{"compound": "CePmO2Te", "space_group": "I4mm", "method": "r2SCAN meta-GGA", "electron density of states mass [m_e]": 1.3, "effective density of conduction states at 300 K [per cm³]": 3.7e+19, "distance to the next conduction band of its spin [eV]": 0.22, "distance to the conduction bottom of the other spin [eV]": 0.36, "hole mass [m_e]": 22, "hole density of states mass [m_e]": 13}
{"compound": "ZnBeGe2As4", "space_group": "I-4", "method": "r2SCAN meta-GGA", "electron density of states mass [m_e]": 0.37, "effective density of conduction states at 300 K [per cm³]": 5.7e+18, "distance to the next conduction band [eV]": 0.26, "hole mass [m_e]": 0.33, "hole density of states mass [m_e]": 0.89, "effective density of valence states at 300 K [per cm³]": 2.1e+19}
{"compound": "FrBrCl2", "space_group": "R-3m", "method": "r2SCAN+rVV10", "electron density of states mass [m_e]": 4.0, "effective density of conduction states at 300 K [per cm³]": 2e+20, "distance to the next conduction band [eV]": 3.50, "hole mass [m_e]": 2.7, "hole density of states mass [m_e]": 6.4, "effective density of valence states at 300 K [per cm³]": 4e+20}
{"compound": "SnAlCaH", "space_group": "P3m1", "method": "r2SCAN meta-GGA", "electron density of states mass [m_e]": 1.8, "effective density of conduction states at 300 K [per cm³]": 6e+19, "distance to the next conduction band [eV]": 0.91, "hole mass [m_e]": 0.23, "hole density of states mass [m_e]": 0.44, "effective density of valence states at 300 K [per cm³]": 7.2e+18}
{"compound": "InMnTlI4", "space_group": "P2_1/m", "method": "r2SCAN+U+rVV10", "electron density of states mass [m_e]": 0.96, "effective density of conduction states at 300 K [per cm³]": 2.3e+19, "distance to the next conduction band of its spin [eV]": 0.07, "hole mass [m_e]": 0.70, "hole density of states mass [m_e]": 0.78, "effective density of valence states at 300 K [per cm³]": 1.7e+19}
{"compound": "FeTlNaCl5", "space_group": "C2/c", "method": "r2SCAN+U+rVV10", "electron density of states mass [m_e]": 23, "effective density of conduction states at 300 K [per cm³]": 2.9e+21, "distance to the next conduction band of its spin [eV]": 0.00, "hole mass [m_e]": 15, "hole density of states mass [m_e]": 8.0, "effective density of valence states at 300 K [per cm³]": 5.6e+20}
{"compound": "Sr2PtO8H8", "space_group": "P2_1/c", "method": "r2SCAN meta-GGA", "electron density of states mass [m_e]": 6.1, "effective density of conduction states at 300 K [per cm³]": 3.7e+20, "distance to the next conduction band [eV]": 0.00, "hole mass [m_e]": 11, "hole density of states mass [m_e]": 13, "effective density of valence states at 300 K [per cm³]": 1.1e+21}
{"compound": "OsRb2Cl4F2", "space_group": "I4/mmm", "method": "r2SCAN+rVV10", "electron density of states mass [m_e]": 20, "effective density of conduction states at 300 K [per cm³]": 2.2e+21, "distance to the next conduction band of its spin [eV]": 0.00, "hole mass [m_e]": 2.3, "hole density of states mass [m_e]": 3.5, "effective density of valence states at 300 K [per cm³]": 1.7e+20}
{"compound": "PuMg4N5", "space_group": "I4/m", "method": "r2SCAN meta-GGA", "electron density of states mass [m_e]": 7.5, "effective density of conduction states at 300 K [per cm³]": 5.2e+20, "distance to the next conduction band of its spin [eV]": 0.00, "hole mass [m_e]": 2.3, "hole density of states mass [m_e]": 6.0, "effective density of valence states at 300 K [per cm³]": 3.7e+20}
{"compound": "CsBa(CO3)F", "space_group": "P-6m2", "method": "r2SCAN meta-GGA", "electron density of states mass [m_e]": 0.55, "effective density of conduction states at 300 K [per cm³]": 1e+19, "distance to the next conduction band [eV]": 1.52, "hole mass [m_e]": 5.6, "hole density of states mass [m_e]": 9.1, "effective density of valence states at 300 K [per cm³]": 6.9e+20}
{"compound": "Cu2MgSiSe4", "space_group": "Pmn21", "method": "r2SCAN meta-GGA", "electron density of states mass [m_e]": 0.18, "effective density of conduction states at 300 K [per cm³]": 1.9e+18, "distance to the next conduction band [eV]": 0.55, "hole mass [m_e]": 0.91, "hole density of states mass [m_e]": 1.2, "effective density of valence states at 300 K [per cm³]": 3.4e+19}
{"compound": "CaBaLi2As2", "space_group": "P-3m1", "method": "r2SCAN meta-GGA", "electron density of states mass [m_e]": 1.4, "effective density of conduction states at 300 K [per cm³]": 4.2e+19, "distance to the next conduction band [eV]": 1.26, "hole mass [m_e]": 0.30, "hole density of states mass [m_e]": 0.36, "effective density of valence states at 300 K [per cm³]": 5.4e+18}
{"compound": "BiCaF5", "space_group": "P2_1/c", "method": "r2SCAN meta-GGA", "electron density of states mass [m_e]": 0.95, "effective density of conduction states at 300 K [per cm³]": 2.3e+19, "distance to the next conduction band [eV]": 0.16, "hole mass [m_e]": 4.0, "hole density of states mass [m_e]": 4.5, "effective density of valence states at 300 K [per cm³]": 2.4e+20}
{"compound": "Ca2PbHgCl8", "space_group": "P2/m", "method": "r2SCAN+rVV10", "electron density of states mass [m_e]": 2.2, "effective density of conduction states at 300 K [per cm³]": 8.4e+19, "distance to the next conduction band [eV]": 1.47, "hole mass [m_e]": 1.6, "hole density of states mass [m_e]": 2.0, "effective density of valence states at 300 K [per cm³]": 7.3e+19}
{"compound": "BiCdSrK2Sb", "space_group": "Pmc2_1", "method": "r2SCAN+rVV10", "electron density of states mass [m_e]": 0.082, "effective density of conduction states at 300 K [per cm³]": 5.9e+17, "distance to the next conduction band [eV]": 0.99, "hole mass [m_e]": 0.52, "hole density of states mass [m_e]": 0.87, "effective density of valence states at 300 K [per cm³]": 2e+19}
{"compound": "CmCoH4", "space_group": "Cmcm", "method": "r2SCAN meta-GGA", "electron density of states mass [m_e]": 1.2, "effective density of conduction states at 300 K [per cm³]": 3.2e+19, "distance to the next conduction band of its spin [eV]": 0.20, "hole mass [m_e]": 0.68, "hole density of states mass [m_e]": 0.82, "effective density of valence states at 300 K [per cm³]": 1.9e+19}
{"compound": "PaLiBr5", "space_group": "C2/c", "method": "r2SCAN+rVV10", "electron density of states mass [m_e]": 18, "effective density of conduction states at 300 K [per cm³]": 1.9e+21, "distance to the next conduction band of its spin [eV]": 0.11, "hole density of states mass [m_e]": 29, "effective density of valence states at 300 K [per cm³]": 3.9e+21, "distance to the next valence band of its spin [eV]": 2.10}
{"compound": "UMgRbCl6", "space_group": "P-31c", "method": "r2SCAN+U", "electron density of states mass [m_e]": 9.8, "effective density of conduction states at 300 K [per cm³]": 7.7e+20, "distance to the next conduction band of its spin [eV]": 0.00, "distance to the conduction bottom of the other spin [eV]": 0.33, "hole density of states mass [m_e]": 41, "effective density of valence states at 300 K [per cm³]": 6.5e+21}
{"compound": "TeSe2", "space_group": "P1", "method": "r2SCAN+rVV10", "electron density of states mass [m_e]": 0.31, "effective density of conduction states at 300 K [per cm³]": 4.4e+18, "distance to the next conduction band [eV]": 0.66, "hole mass [m_e]": 0.30, "hole density of states mass [m_e]": 1.6, "effective density of valence states at 300 K [per cm³]": 5e+19}
{"compound": "CrPbCsCl6", "space_group": "P312", "method": "r2SCAN+U+rVV10", "electron density of states mass [m_e]": 10, "effective density of conduction states at 300 K [per cm³]": 8.5e+20, "distance to the next conduction band of its spin [eV]": 0.00, "hole density of states mass [m_e]": 20, "effective density of valence states at 300 K [per cm³]": 2.2e+21, "distance to the next valence band of its spin [eV]": 0.06}
{"compound": "HgAg2SiTe4", "space_group": "I-42m", "method": "r2SCAN+rVV10", "electron density of states mass [m_e]": 0.052, "effective density of conduction states at 300 K [per cm³]": 3e+17, "distance to the next conduction band [eV]": 1.56, "hole mass [m_e]": 0.48, "hole density of states mass [m_e]": 1.0, "effective density of valence states at 300 K [per cm³]": 2.5e+19}